First-principles data

| Crystal | Space group | Case | Theory | Remark | Result |
|---|---|---|---|---|---|
| Y4ScZn5 | P4/mmm | - | r2SCAN | - | shear modulus of elasticity 40.1 GPa; elastic modulus (E) 101 GPa; transverse contraction ratio 0.26; crystallographic density Dx 5.54 g/cm³; K 68.5 GPa; universal anisotropy index A^U 0.59 |
| AgTa2S4 | P3m1 | - | r2SCAN+rVV10 | - | Fermi-level DOS including spin-orbit effects 0.35 per eV per atom |
| La4SbAs2S | Imma | - | r2SCAN+rVV10 | - | resistivity × MFP, worst axis 31.4 ×10⁻¹⁶ Ω m² |
| monolayer HfSe2 in contact with 1T-TaS2 | - | - | r2SCAN+rVV10 | - | work of separation without relaxation 0.272 J/m²; interfacial spacing 3.28 Å; work function Φ of the contact 5.18 eV |
| CsCdP3O9 | Pnma | lithium-for-cadmium substitution | r2SCAN with HSE06 band edges | further charges may be stable | zero-phonon line (ZPL) for electron capture at q = 0 4.47 eV; relaxation energy for electron capture in charge state 0 1.53 eV; ⟨ħω⟩ (e⁻ capture, initial q = 0) 94 meV; S (Huang–Rhys, lower bound) for e⁻ capture at q = 0 16.4; classical NMP barrier (e⁻ capture, initial charge state 0) 1.42 eV; luminescence band maximum for radiative capture of an electron by the defect with charge 0 2.94 eV |
| BaSr2AlO4F | I4/mcm | - | diffusion Monte Carlo on cohesion (with LDA's fixed nodes) | - | E_coh (DMC) 5.64 eV per atom |
| aluminum oxybromide (AlOBr) | Pmmn | - | rev-vdW-DF2 | - | CBM effective mass 0.31 m₀ |
| Ba3Lu2S6 | I4/mmm | - | PBEsol | - | frequency of the lowest Γ-point optical mode (negative values denote imaginary frequencies) 30.75 cm-1; mean clamped-ion dielectric constant 5.588; polarization-averaged long-wavelength refractive index 2.364 |
| AgBSe2 | I-42d | - | r2SCAN | - | energy separation between the two highest valence bands 0.27 eV |
| Zn4TeSe3 | R3m | hydrogen at an interstitial site | r2SCAN+rVV10 with HSE06 band edges | - | ε(-/+) − Ev 0.75 eV; Ec − ε(-/+) 0.77 eV |
| BaCaMgAsP | Cmc21 | electrons | r2SCAN + SOC | - | Seebeck coefficient S at T = 900 K and doping concentration 1e+18 cm⁻³ -552 uV/K; Seebeck coefficient S at T = 900 K and doping concentration 1e+19 cm⁻³ -364 uV/K; Seebeck coefficient S at T = 900 K and doping concentration 1e+20 cm⁻³ -186 uV/K; Seebeck coefficient S at T = 900 K and doping concentration 1e+21 cm⁻³ -89 uV/K |
| Ho3Ni6Ga2 | Im-3m | - | r2SCAN | - | nearest-neighbour Ni–Ga distance 2.44 Å; nearest-neighbour Ho–Ni distance 2.73 Å |
| Ba2CaPt4Bi3 | P-4m2 | - | r2SCAN+rVV10 | - | unscreened Drude plasma energy 3.20 eV; minimum Drude plasma frequency over polarization directions 2.00 eV; position of the lowest plasmon resonance 11.43 eV; solar absorptance of an opaque sample 50 %; T_lum (film thickness 10 nm) 32 %; spectral width of the hyperbolic regime 0.00 eV |
| Y6WO12 | R-3 | zirconium-for-yttrium substitution | r2SCAN with HSE06 band edges | further charges may be stable | no-phonon line energy for hole trapping by the defect in charge state 0 3.37 eV; lattice relaxation energy for hole capture by the 0 charge state 1.01 eV; average phonon energy ⟨ħω⟩ for hole trapping at a defect of charge 0 69 meV; Huang–Rhys factor S (lower bound, hole capture, q = 0) 14.6; classical hole capture barrier from the configuration coordinate diagram (initial charge 0) 1.37 eV; Eem (radiative h⁺ capture, initial charge 0) 2.36 eV |
| monoclinic Bi2Se3O10(100) with a rhombohedral Sb2Te2Se(0001) overlayer | - | - | r2SCAN+rVV10 with HSE06 band edges | - | VBO (film − the substrate) 4.37 eV; CBO (film − the substrate) -0.114 eV |
| ErMnNi4 | F-43m | bismuth dissolved at low concentration | r2SCAN | it replaces Mn; with a chemical potential of -0.41 eV for the replaced atom | impurity solution energy relative to its pure element 0.49 eV |
| BaCoGaGe2 | I4mm | (112) slab | r2SCAN | - | surface formation energy 0.77 J/m² |
| InGa2BSb4 | Pm | +1% (001) biaxial strain | PBEsol | - | frequency of the lowest Γ-point optical mode (negative values denote imaginary frequencies) 30.88 cm-1 |
| double perovskite Ba2NiMoO6 | Fm-3m | (111) slab | r2SCAN+U | may be polar | surface formation energy 1.55 J/m² |
| RbBa3Ni2Ir2O12 | P-6m2 | - | r2SCAN | - | shear modulus of elasticity 42 GPa; elastic modulus (E) 111 GPa |
| monoclinic B4C(010) covered by TiAl3-type NbGa3(001) | - | - | r2SCAN+rVV10 with HSE06 band edges | this method failed a lab check: a barrier's change between two metals on one substrate | Schottky barrier Φn 2.15 eV; Schottky barrier Φp 1.63 eV |
| Sc3Ag2Ga | P4/mmm | - | r2SCAN | - | 3d orbital population per Sc atom (occupied states) 1.9; centre of gravity of the occupied Sc 3d states with respect to the Fermi energy -1.82 eV; 4d orbital population per Ag atom (occupied states) 9.7; centre of gravity of the occupied Ag 4d states with respect to the Fermi energy -5.38 eV; 4s orbital population per Ga atom (occupied states) 1.3; centre of gravity of the occupied Ga 4s states with respect to the Fermi energy -6.56 eV |
| Ta7S12 | C2/m | - | r2SCAN+rVV10 | - | interlayer slip barrier per unit area 2.21 meV/Å²; interlayer slip barrier (harder-to-shear interface if there are two) 2.21 meV/Å² |
| Na2LiRhCl6 | R3 | - | PBEsol | - | K0 16 GPa |
| L10 manganese aluminum | - | uniaxial strain ε = -1% along [100] | PBEsol | - | V/N 12.7 Å3/atom |
| Cd4Zn2Se5Te | P3m1 | at 1.5 GPa | Stillinger-Weber (force field) | - | frequency of the lowest Γ-point optical mode (negative values denote imaginary frequencies) 31.86 cm-1 |
| Tl3U2VSe6 | C2/m | - | r2SCAN+rVV10 | - | formation energy from the elements -1.08 eV per atom |
| ZrTi5Ru4 | P4/mmm | - | r2SCAN | - | imaginary dielectric function ε2 (interband only) at 0.5 eV 68; imaginary dielectric function ε2 (interband only) at 0.75 eV 35; imaginary dielectric function ε2 (interband only) at 1 eV 34; imaginary dielectric function ε2 (interband only) at 1.25 eV 28; imaginary dielectric function ε2 (interband only) at 1.5 eV 26; imaginary dielectric function ε2 (interband only) at 2 eV 36 |
| Sc8Ge3Te4S | R-3m | - | r2SCAN | - | nearest-neighbour Sc–Ge distance 2.70 Å; nearest-neighbour Sc–S distance 2.72 Å; nearest-neighbour Sc–Te distance 2.97 Å |
| Zr6RuBi2 | P-62m | - | r2SCAN | - | real part of the relative permittivity at 633 nm 1.9; imaginary relative permittivity (2nk) at 633 nm 21 |
| K2CaSnBr6 | R3 | - | r2SCAN+rVV10 | - | electron eff. mass (ab plane) 1.4 m₀; electron m* (∥ c) 1.2 m₀ |
| V2OF5 | C2 | - | r2SCAN+U | - | magnetisation μ0M 0.35 T |